Formula  Space group  System  Theory  Result
Pb$_{x}$Cd$_{1-x}$Se (x = 0.743)  Fm-3m, #225  disordered solid solution  r²SCAN+rVV10  average Pb–Se nearest-neighbor distance 3.05 Å; average Cd–Se nearest-neighbor distance 2.90 Å
YLaO$_{3}$  Ia-3, #206  disordered solid solution  r2SCAN meta-GGA  average Y–O nearest-neighbor distance 2.31 Å; average La–O nearest-neighbor distance 2.43 Å
Ca$_{x}$Sr$_{1-x}$MoO$_{4}$ (x = 0.1)  I4$_{1}$/a, #88  disordered solid solution  r2SCAN meta-GGA  average Ca–O nearest-neighbor distance 2.51 Å; average Sr–O nearest-neighbor distance 2.59 Å
Y1.792Lu0.208O3  Ia-3  random alloy  r2SCAN meta-GGA  average Y–O nearest-neighbor distance 2.28 Å; average Lu–O nearest-neighbor distance 2.25 Å
Ca$_{x}$Sr$_{1-x}$SnO$_{3}$ (x = 0.75)  Pnma, #62  disordered solid solution  r2SCAN meta-GGA  average Ca–O nearest-neighbor distance 2.55 Å; average Sr–O nearest-neighbor distance 2.63 Å
ZnGe$_{x}$Si$_{1-x}$As$_{2}$ (x = 0.893)  I-42d, #122  disordered solid solution  r2SCAN meta-GGA  average Ge–As nearest-neighbor distance 2.44 Å; average Si–As nearest-neighbor distance 2.38 Å
Li$_{x}$Ag$_{1-x}$TaO$_{3}$ (x = 0.5)  R3c, #161  disordered solid solution  r2SCAN meta-GGA  average Li–O nearest-neighbor distance 2.25 Å; average Ag–O nearest-neighbor distance 2.54 Å
Ni0.625Zn0.375O  Fm-3m  random alloy  r²SCAN+U  average Ni–O nearest-neighbor distance 2.10 Å; average Zn–O nearest-neighbor distance 2.12 Å
In$_{x}$Ga$_{1-x}$N (x = 0.367)  P6$_{3}$mc, #186  disordered solid solution  r2SCAN meta-GGA  average In–N nearest-neighbor distance 2.13 Å; average Ga–N nearest-neighbor distance 1.97 Å
Gd0.5Y0.5VO3  Pnma  random alloy  r²SCAN+U  average Gd–O nearest-neighbor distance 2.45 Å; average Y–O nearest-neighbor distance 2.43 Å